Simulation summary

Calculations on orthorhombic Pb$_5$Ga$_3$ in Pmmm with GGA-PBE yield a conventional cell volume of 226.3 Å³ and a number of formula units Z of 1.
Calculations on monoclinic Pb$_2$CdSe$_3$ in C2/m with r2SCAN meta-GGA yield a conventional cell volume of 327.8 Å³ and a number of atoms in the cell of 12.
With HISS, we obtain for tetragonal V$_4$MoAl in P4/mmm a conventional cell volume of 81.66 Å³, a number of atoms in the cell of 6 and a volume per atom of 13.61 Å³.
Calculations on Nb6WPt in I4/mmm with PET-OMAD-S (machine-learned potential) yield a conventional cell volume of 271.3 Å³, a number of formula units Z of 2 and a volume per atom of 16.96 Å³.
With r2SCAN meta-GGA, we obtain for Fe3GaSb in P-6m2 a conventional cell volume of 75.55 Å³ and a number of formula units Z of 1.
With HSE06 hybrid DFT, we obtain for rhombohedral Cs$_3$MoO$_3$Cl$_3$ in R3 a conventional cell volume (hexagonal axes, Z = 3) of 866.1 Å³.
With HSE06+D3, we obtain for trigonal Zr$_3$S$_5$Te in P31m a conventional cell volume (9 atoms) of 226.4 Å³.
Calculations on orthorhombic Sn$_3$Pb$_3$C$_4$Ge$_2$ in Pmm2 with GGA-PBEsol yield a conventional cell volume (12 atoms) of 251.8 Å³ and a volume per atom of 20.99 Å³.
Calculations on GdTiGe in I4/mmm with r2SCAN meta-GGA yield a conventional cell volume (Z = 4) of 258.0 Å³.
Calculations on orthorhombic VNb in Imma with MACE-MPA-0 (machine-learned potential) (remark: doubtful: it relaxed to a cell whose proportions differ from the given one's by over 8%) yield a conventional cell volume of 128.4 Å³, a number of formula units Z of 4 and a volume per atom of 16.05 Å³.
With GGA-PBEsol, we obtain for monoclinic Sn$_2$Ge$_7$Si in Cm a conventional cell volume of 492.6 Å³ and a number of formula units Z of 2.
Calculations on tetragonal Sc$_2$Ni$_{11}$AuIn$_2$ in I4/mmm with GGA-PBEsol yield a conventional cell volume of 408.8 Å³, a number of formula units Z of 2 and a volume per atom of 12.77 Å³.
Calculations on rhombohedral KNaAg$_3$F$_5$ in R3m with r2SCAN+U yield a conventional cell volume (hexagonal axes, Z = 3) of 443.1 Å³.
With Stillinger-Weber (force field), we obtain for monoclinic Cd$_2$Hg$_2$ZnSe$_3$S$_2$ in Cm a conventional cell volume of 511.9 Å³ and a number of formula units Z of 2.
Calculations on Ca2LaBiO6 in Pc with GGA-PBE yield a conventional cell volume of 296.4 Å³, a number of formula units Z of 2 and a volume per atom of 14.82 Å³.
With r2SCANh, we obtain for monoclinic Y$_{12}$Bi$_3$SbO$_{28}$ in C2/m a conventional cell volume of 1193 Å³, a number of formula units Z of 2 and a volume per atom of 13.56 Å³.
Calculations on tetragonal CdInGa$_4$ in I$\bar{4}$m2 with vdW-DF-cx yield a conventional cell volume (12 atoms) of 254.5 Å³.
With GGA-PBE, we obtain for SiGa in I-4m2 a conventional cell volume (Z = 2) of 68.97 Å³ and a volume per atom of 17.24 Å³.
Calculations on α-LiH2N in I-4 with GGA-PBEsol yield a conventional cell volume (Z = 8) of 246.2 Å³.
Calculations on rhombohedral Ga$_2$ScInN$_4$ in R3m with PET-OMAD-S (machine-learned potential) yield a conventional cell volume (hexagonal axes) of 255.5 Å³ and a number of formula units Z of 3.
With r2SCAN+rVV10, we obtain for trigonal Cr$_3$TeI$_7$ in P3m1 a conventional cell volume of 356.2 Å³ and a number of atoms in the cell of 11.
Calculations on orthorhombic Ga$_4$NP$_2$Sb in Pmm2 with GGA-PBEsol yield a conventional cell volume (8 atoms) of 155.1 Å³.
Calculations on orthorhombic Ga$_5$Cr$_7$O$_{17}$ in Cmcm with r2SCAN+U yield a conventional cell volume of 1384 Å³ and a number of atoms in the cell of 116.
With B3LYP, we obtain for triclinic Pb$_7$ZnZr$_8$O$_{24}$ in P1 a conventional cell volume of 594.4 Å³ and a number of atoms in the cell of 40.
Calculations on tetragonal NaMg$_2$Hf$_2$Ta$_{11}$ in P4/mmm with r2SCAN meta-GGA yield a conventional cell volume (16 atoms) of 322.4 Å³.
Calculations on monoclinic ordered Si$_{2.5}$Ge$_{0.5}$N$_4$ in Pm with GGA-PBEsol yield a conventional cell volume of 152.3 Å³ and a number of atoms in the cell of 14.
With MACE-MPA-0+D3(BJ) (machine-learned potential), we obtain for orthorhombic ordered Ba$_{0.5}$Sr$_{0.5}$TiO$_3$ in Pmm2 a conventional cell volume of 125.2 Å³ and a number of atoms in the cell of 10.
Calculations on rocksalt InN with r2SCAN meta-GGA yield a conventional cell volume of 101.3 Å³ and a number of formula units Z of 4.
With MACE-MPA-0 (machine-learned potential), we obtain for cubic Na$_3$AuO in Pm$\bar{3}$m a conventional cell volume of 102.4 Å³ and a number of formula units Z of 1.
With GGA-PBEsol, we obtain for hexagonal Fe$_6$BSiGe in P$\bar{6}$ a conventional cell volume (9 atoms) of 96.12 Å³ and a volume per atom of 10.68 Å³.
With GGA-PBEsol, we obtain for In2O3 in C2/m a conventional cell volume of 368.5 Å³, a number of atoms in the cell of 30 and a volume per atom of 12.28 Å³.
Calculations on monoclinic Rb$_4$HCl$_2$Br in P2/m with vdW-DF3-opt1 yield a conventional cell volume (Z = 1) of 273.3 Å³.